Computed values

crystal, symmetry, theory, remark, enthalpy of mixing ΔH_mix from the I4mm end members AgCu2Al4 and AgCu2In4 [meV per atom]
InAl3Cu2Ag, #38, PET-OMat-S (machine-learned potential), doubtful: the cell and its end members may not have kept one structure, 48.62